Simulation summary

## Sr6Mg7H26 [C2/m]
DFT-r2SCAN results
cell volume V (Z = 2): 922.0 Å³

## Cu2GeSb2S6 [Cm]
optB86b-vdW results
cell volume V: 1047 Å³
number of formula units Z: 4

## beta-AuTi3 [Pm-3n]
BEEF-vdW results
cell volume V (8 atoms): 134.1 Å³
volume per atom: 16.76 Å³

## NiSO4 [Cmcm]
r²SCAN+rVV10 results
cell volume V (24 atoms): 250.6 Å³
volume per atom: 10.44 Å³

## ordered Si0.5Ge0.5 [P4322]
DFT-r2SCAN results
cell volume V: 170.7 Å³
number of atoms in the cell: 8

## Al4GeSb2Te [I-42m]
r²SCAN+rVV10 results
cell volume V (16 atoms): 445.8 Å³

## NaAgPbSe2 [P2/c]
DFT-PBEsol results
cell volume V: 265.9 Å³
number of formula units Z: 2

## BiPbPd3S2 [R-3m]
DFT-r2SCAN results
cell volume V (hexagonal axes, Z = 3): 444.6 Å³
volume per atom: 21.17 Å³

## NiZn3 [Pm-3m]
DFT-r2SCAN results
cell volume V (4 atoms): 50.24 Å³
volume per atom: 12.56 Å³

## Sn2ZnCrO6 [R3]
SevenNet-l3i5 (machine-learned potential) results
cell volume V (hexagonal axes): 366.0 Å³
number of atoms in the cell: 30

## Ni2AsTe2 [P63/mmc]
r²SCAN+rVV10 results
cell volume V: 199.0 Å³
number of atoms in the cell: 10

## AgHf2B3 [Cmcm]
DFT-r2SCAN results
cell volume V (24 atoms): 285.8 Å³

## VScBO4 [Pnma]
DFT-r2SCAN results
cell volume V (28 atoms): 279.2 Å³
volume per atom: 9.970 Å³

## In3GaP2Sb2 [Fmm2]
DFT-PBEsol results
cell volume V: 904.0 Å³
number of atoms in the cell: 32

## Mg3La2 [C2/m]
HISS results
remark: doubtful: the cells may differ in a second way, such as a distortion that only some of them made, so their differences needn't come from the stated change
cell volume V: 300.3 Å³
number of formula units Z: 2
volume per atom: 30.03 Å³

## MnTi3 [Immm]
DFT-r2SCAN results
cell volume V: 121.2 Å³
number of formula units Z: 2

## Pd2Pt5In [I4/mmm]
SOGGA11 results
cell volume V (Z = 2): 251.5 Å³

## zinc-blende ZnS [F-43m]
optB88-vdW results
cell volume V: 162.0 Å³
number of formula units Z: 4

## BiRbKCsF6 [R3]
r²SCAN+D3(BJ)-ATM results
cell volume V (hexagonal axes): 635.6 Å³
number of atoms in the cell: 30

## Sn2GaMgBa [I-4m2]
DFT-PBEsol results
cell volume V: 277.3 Å³
number of atoms in the cell: 10
volume per atom: 27.73 Å³

## NpPd2Ge2 [I4/mmm]
DFT (LDA) results
cell volume V: 172.2 Å³
number of atoms in the cell: 10

## Sb8SeS11 [Pm]
MACE-MPA-0+D3(BJ) (machine-learned potential) results
cell volume V (20 atoms): 486.0 Å³
volume per atom: 24.30 Å³

## ZnCdSiTe4 [Aem2]
DFT-PBEsol results
cell volume V: 875.4 Å³
number of atoms in the cell: 28
volume per atom: 31.26 Å³

## Sc4YN5 [I4/m]
DFT-r2SCAN results
cell volume V: 241.4 Å³
number of formula units Z: 2

## GaZnPt6 [Cmmm]
DFT (LDA) results
cell volume V: 232.5 Å³
number of formula units Z: 2

## InAgAu4La2 [R-3m]
DFT-PBE results
cell volume V (hexagonal axes): 567.7 Å³
number of atoms in the cell: 24

## MoCrCl6 [Fdd2]
HSE06+D3 results
cell volume V (Z = 8): 1469 Å³

## Sc2S2Te [P-3m1]
DFT-r2SCAN results
cell volume V: 115.0 Å³
number of atoms in the cell: 5

## Dy6Pr17SbO36 [P1]
DFT-r2SCAN results
cell volume V (60 atoms): 1021 Å³

## LaCoIn2Bi [P4/mmm]
HSEsol results
cell volume V: 123.0 Å³
number of atoms in the cell: 5

## GeAlSbSe [P3m1]
HSE06+D3(BJ) results
cell volume V (4 atoms): 103.8 Å³

## CSi9 [R3m]
DFT-PBE results
cell volume V (hexagonal axes, Z = 3): 553.7 Å³
volume per atom: 18.46 Å³